DFT results

trigonal GaCo2Ge2 (P-3m1) / revTPSS / volume of the unit cell: 66.45 Å³ / number of formula units Z: 1